NiTa2O6 (P42/mnm) | optB86b-vdW | unit-cell volume (Z = 2): 204.5 Å³
K7AsTeS (P6_3mc, No. 186) | r2SCAN+rVV10 | volume of the unit cell (20 atoms): 761.6 Å³
Rh5La2B4 (Fmmm, No. 69) | r2SCAN meta-GGA | unit-cell volume: 627.4 Å³ | number of atoms in the cell: 44
AgCu3Al3 (R3m) | SOGGA | unit-cell volume (hexagonal axes, Z = 3): 288.8 Å³ | volume per atom: 13.75 Å³